Computed values

Y2HfB6 (space group R-3m, #166) / PBEsol / formation energy -0.75 eV/atom
InSn2Cl5 (space group P21/c, #14) / r2SCAN+rVV10 / formation energy -1.17 eV/atom
Li2MgS2 (space group P63mc) / r2SCANh / formation energy -1.57 eV/atom
AgCdAsO4 (space group Fdd2, #43) / r²SCAN / formation energy -1.19 eV/atom
NaHF(BF4) (space group Cc) / r²SCAN / formation energy -2.78 eV/atom
Pd4CuInGe (space group P4/mmm, #123) / r²SCAN / formation energy -0.45 eV/atom
Ca4Al6O13 (space group I-43m) / r²SCAN / formation energy -3.28 eV/atom
NaInSe2 (space group R-3m, #166) / PBE / formation energy -0.80 eV/atom
Li2AcRh3 (space group P6/mmm, #191) / r²SCAN / formation energy -0.33 eV/atom
Co2TaTe2 (space group Pnma, #62) / r2SCAN+rVV10 / formation energy -0.25 eV/atom
CoICl (space group Pna21, #33) / r²SCAN / formation energy -0.63 eV/atom
Na2TiTeO6 (space group R3, #146) / r2SCAN+rVV10 / formation energy -2.18 eV/atom